r2SCANh gives bixbyite In2O3 in Ia-3 a net moment of 0.00 μB/formula unit.
r²SCAN gives KAu₃Ga₂ in P6/mmm a net moment of 0.00 μB/formula unit.
r²SCAN predicts that Pt8Be in I4/mmm has a net moment of 0.00 μB/formula unit.
PBE+U gives Gd₃ZnAlS₇ in P6₃ (remark: other calculations of this phase find no net moment) a net moment of 21.0 μB/formula unit.
r2SCAN+rVV10 gives Cs₄VS₄ in P4₂/nmc a net moment of 1.00 μB/formula unit.
r²SCAN gives Zn16Hf15VO48 in P1 (remark: the magnetic order is undecided) a net moment of 1.00 μB/formula unit.
r²SCAN predicts that Be4Sc2CO2N2 in I4/mmm has a net moment of 0.00 μB/formula unit.
HSE06+D3 predicts that Cu3NbSe2S2 in Cmm2 has a net moment of 0.00 μB/formula unit.
rev-vdW-DF2 gives Nb₂CSb in R3m a net moment of 0.00 μB/formula unit.
r²SCAN predicts that Ca₂MgN₂ in Cmc2₁ has a net moment of 0.00 μB/formula unit.
revPBE predicts that Mn₂NiAuBi₂ in R3m (remark: another spin order may be lower) has a net moment of 8.99 μB/formula unit.
r²SCAN gives LiLaS2 in P212121 a net moment of 0.00 μB/formula unit.
GGA-PBEsol predicts that FeB-type manganese monoboride has a net moment of 1.74 μB/formula unit.
PBEsol+U gives Li2CrOF5 in Cm (remark: another spin order may be lower) a net moment of 1.00 μB/formula unit.
GGA-PBEsol gives NbCo in R3̄m a net moment of 0.76 μB/formula unit.
r2SCAN+rVV10 predicts that SrSn₃Se₄ in Pm has a net moment of 0.00 μB/formula unit.
r2SCAN+D3(BJ) predicts that ZrV₃S₅Te₃ in P3m1 (remark: another spin order may be lower) has a net moment of 3.74 μB/formula unit.
r²SCAN gives Sr₂PdGe₂O₇ in Cmcm a net moment of 0.00 μB/formula unit.
GGA-PBE predicts that V₂SSe₃ in P3m1 (remark: another spin order may be lower) has a net moment of 1.65 μB/formula unit.
DFT-LDA predicts that Zr4PSI4 in P2/m has a net moment of 0.00 μB/formula unit.
r²SCAN predicts that Co2Ni12CuAg in Cmmm (remark: another spin order may be lower) has a net moment of 12.20 μB/formula unit.
r²SCAN gives PbGeF₆ in Fm3̄m a net moment of 0.00 μB/formula unit.
r²SCAN gives chromium(II) sulfide in Cmcm (remark: the magnetic order is undecided) a net moment of 0.00 μB/formula unit.
r²SCAN predicts that MgTiN₂ in P2/c has a net moment of 0.00 μB/formula unit.
r2SCAN+U+rVV10 predicts that Fe₉O₁₀ in P1̄ has a net moment of 0.00 μB/formula unit.
GGA-PBEsol predicts that Cu₄MnHgGe₂Te₈ in Amm2 (remark: another spin order may be lower) has a net moment of 4.68 μB/formula unit.
r²SCAN predicts that Sc₂GeB₂ in P6̄m2 has a net moment of 0.00 μB/formula unit.
r²SCAN gives Sc2Al3Si in Pmma a net moment of 0.00 μB/formula unit.
r²SCAN predicts that NbCuB4 in R-3m has a net moment of 0.00 μB/formula unit.
r²SCAN predicts that Ca2ZnRhO6 in C2/m has a net moment of 0.00 μB/formula unit.
r2SCAN+rVV10 predicts that H₃₀Si₁₄C₆O₂₅ in P6̄ has a net moment of 0.00 μB/formula unit.
r2SCAN+rVV10 predicts that Ta₆C₃S in R3̄m has a net moment of 0.00 μB/formula unit.